Simulation summary

monoclinic HfO2 in P21/c, #14, W-for-Hf substitution (WHf) by PBE0 -> charge-state transition level (+2/+1) referenced to the VBM 3.16 eV, charge-state transition level (+1/0) referenced to the VBM 3.85 eV, charge-state transition level (0/-1) referenced to the VBM 5.31 eV
scheelite LuNbO4 in I41/a, Nb on Lu's site by r2SCAN with HSE06 band edges (remark: further charges may be stable) -> charge-state transition level (+2/+1) referenced to the VBM 3.42 eV, charge-state transition level (+2/+1) under the CBM 1.93 eV, charge-state transition level (+1/0) referenced to the VBM 4.07 eV
HgAg2SiSe2S2 in Fmm2, #42, S monovacancy (VS) by r2SCAN with HSE06 band edges (remark: further charges may be stable) -> charge-state transition level (+2/0) referenced to the VBM 0.42 eV, charge-state transition level (+2/0) under the CBM 0.64 eV
Ba2NH in R-3m, #166, N monovacancy (VN) by DD-RSH-CAM (remark: further charges may be stable) -> charge-state transition level (+3/+2) referenced to the VBM 0.62 eV, charge-state transition level (+3/+2) under the CBM 1.79 eV, charge-state transition level (+2/+1) referenced to the VBM 1.61 eV, charge-state transition level (+2/+1) under the CBM 0.80 eV